DFT results

crystal & symmetry & system & functional & volume per atom [A^3/atom] \\
\hline
Ca$_3$Al$_2$As$_4$ (calcium aluminum arsenide) & C2/c & - & r2SCAN & 24 \\
H$_6$I$_2$MnN$_2$ & C2/m & - & r2SCAN+U+rVV10 & 15 \\
ZrNbAs2 & P-6m2 & - & r2SCAN+rVV10 & 19 \\
As$_2$In$_2$ORb$_2$ & C2/m & - & MACE-MPA-0 (machine-learned potential) & 28 \\
AsAu$_2$O$_8$P & C2 & - & SevenNet-0 (machine-learned potential) & 16 \\
CoPtNi$_2$Si$_4$ (cobalt platinum nickel silicide) & Pm & uniaxial strain ε = -2% along [100] & PBEsol & 12 \\
Mg4STe2Se & Pm & - & vdW-DF-C09 & 29 \\
BaBr$_6$KRbSr & R3 & - & MS-PBEl & 45 \\
intermetallic Ba$_3$Au$_4$Al$_2$ & C2/m & - & r2SCAN & 28 \\
PSb$_3$Y$_4$ & Cmmm & - & r2SCAN & 28 \\
intermetallic Pd$_5$Sn & Cmmm & - & r2SCAN & 16 \\
intermetallic MgMn$_4$Pd$_{15}$ & P4/mmm & - & r2SCAN & 15 \\
MgPdSn & P-62m & - & r2SCAN & 19 \\
C$_3$Sc$_8$Si$_3$ & C2 & - & B3LYP & 18 \\
BaSrPt2Pb6 & Amm2 & - & r2SCAN & 30 \\
RbTaBr$_6$ (rubidium tantalum bromide) & R$\bar{3}$m & - & HSE06 & 38 \\
CsCl-type iron monosilicide & - & -2% equibiaxial strain in (111) & rev-vdW-DF2 & 10 \\
Y$_2$NiZnSi$_2$ (yttrium nickel zinc silicide) & P$\bar{6}$m2 & - & r2SCAN & 19 \\
intermetallic YRuIr & Imma & +1.5% equibiaxial strain in (001) & HSE06 & 18 \\
Al$_3$Ca$_{12}$Ga$_8$N$_{36}$SbSi$_{12}$ & P1 & - & r2SCAN & 12 \\
AgCuF$_6$ (silver copper fluoride) & P312 & - & r2SCAN & 12 \\
intermetallic Ni$_2$AgCu$_2$Al$_5$ & C2/m & - & r2SCAN & 14 \\
SrCu$_{2}$BSe$_{4}$ & No. 121 & - & r2SCAN & 20 \\
Ca3MgIn4 & P4/mmm & - & r2SCAN+D3(BJ) & 26 \\